{"formula": "MgAl", "sg": "R-3m", "xc": "LDA", "volume of the conventional unit cell (hexagonal axes, Z = 3) [Å³]": 113.1}
{"formula": "rocksalt yttrium antimonide", "sg": "Fm-3m, cubic", "xc": "BLYP", "volume of the unit cell (8 atoms) [Å³]": 251.2}
{"formula": "H2SSeSr", "sg": "P3m1, trigonal", "xc": "LDA", "volume of the conventional unit cell [Å³]": 105.0, "number of atoms in the cell": 5}
{"formula": "beta-HgS", "sg": "F-43m", "xc": "r2SCAN", "cell volume V [Å³]": 209.4, "number of atoms in the cell": 8}
{"formula": "IrO5Sr2", "sg": "P21/c, monoclinic", "xc": "HSE06", "cell volume [Å³]": 873.6, "number of formula units Z": 8}
{"formula": "ordered Cd0.4Zn0.6Se0.6S0.4", "sg": "P21, monoclinic", "xc": "r2SCAN", "cell volume V [Å³]": 473.6, "number of atoms in the cell": 20, "volume per atom [Å³]": 23.68}
{"formula": "Al2B5Sb7", "sg": "I-4m2, tetragonal", "xc": "r2SCAN", "unit cell volume (Z = 2) [Å³]": 590.6}
{"formula": "BaO6TeV", "sg": "P-31c, trigonal", "xc": "r2SCAN", "unit-cell volume (Z = 2) [Å³]": 268.2}
{"formula": "Bi3Mg2RbZn2", "sg": "R-3m, rhombohedral", "xc": "PBEsol", "unit cell volume (hexagonal axes) [Å³]": 732.1, "number of formula units Z": 3}
{"formula": "Zr2IrPtCu2Al2", "sg": "P-4m2", "xc": "PBEsol", "unit cell volume [Å³]": 123.9, "number of formula units Z": 1}
{"formula": "Co2GaY2", "sg": "Immm, orthorhombic", "xc": "r2SCAN", "unit-cell volume (Z = 2) [Å³]": 181.2}
{"formula": "Pd12TaZr3", "sg": "P4/mmm, tetragonal", "xc": "r2SCAN", "unit cell volume [Å³]": 253.0, "number of atoms in the cell": 16}
{"formula": "Ge7Ir3", "sg": "Im-3m, cubic", "xc": "r2SCAN", "unit-cell volume (Z = 4) [Å³]": 660.0}
{"formula": "FeO", "sg": "P4/nmm", "xc": "r2SCAN", "volume of the conventional unit cell (Z = 2) [Å³]": 38.40, "volume per atom [Å³]": 9.600}
{"formula": "indium nitride", "sg": "P-6m2, hexagonal", "xc": "PBE", "cell volume V (2 atoms) [Å³]": 27.53}
{"formula": "silicon diselenide", "sg": "P-3m1, trigonal", "xc": "r²SCAN+rVV10", "volume of the conventional unit cell [Å³]": 65.07, "number of formula units Z": 1}